First-principles data

| crystal | space group | method | N(E) within ~0.2 eV of E<sub>F</sub> [states/eV per atom] |
|---|---|---|---|
| SrYZn2Si2 | P-3m1 | HSE12s | 0.378 |